DFT results

r2SCAN gives rhombohedral Sc3Ti4WN8 in R-3m a states at Fermi level of 0.37 per eV per atom.